At the r2SCAN level, Heusler ThAu2In shows a N(EF) of 0.48 per eV per atom.